DFT results

## intermetallic V₇Cr (space group I4/mmm, No. 139)
DFT (r2SCAN) results
avg. Bader vol. (V): 12.8 Å3
avg. Bader vol. (Cr): 14.7 Å3

## intermetallic Sc₂MgAu₄Sn (space group R3̄m, No. 166)
DFT (r2SCAN) results
avg. Bader vol. (Sc): 10.9 Å3
avg. Bader vol. (Mg): 5.6 Å3
avg. Bader vol. (Au): 25.8 Å3
avg. Bader vol. (Sn): 21.1 Å3

## Be2CoCl6 (space group C2/c)
r2SCAN+U results
avg. Bader vol. (Be): 1.8 Å3
avg. Bader vol. (Co): 12.8 Å3
avg. Bader vol. (Cl): 31.4 Å3

## gadolinium cobalt boride (GdCo₂B₂) (space group I4/mmm, No. 139)
DFT (r2SCAN) results
avg. Bader vol. (Gd): 16.0 Å3
avg. Bader vol. (Co): 11.2 Å3
avg. Bader vol. (B): 10.8 Å3